C12H10Cl2HgN2O4 (P-1, No. 2), ε_biax = -4.5% in the (001) plane, all other strains zero by HSE06+D3 => computed direct gap E_g,dir 3.549 eV, directional harmonic mean hole mass ⟨1/m_h*⟩⁻¹ 2.487 mₑ
YAu2InGa intermetallic (P4/nmm, No. 129) by r2SCAN meta-GGA => electron occupation of the 4d subshell per yttrium atom 1.9, E_F-referenced center of mass of the occupied Y 4d partial DOS -2.31 eV, electron occupation of the 5d subshell per gold atom 9.6, E_F-referenced center of mass of the occupied Au 5d partial DOS -5.19 eV, electron occupation of the 5s subshell per indium atom 1.1, E_F-referenced center of mass of the occupied In 5s partial DOS -6.02 eV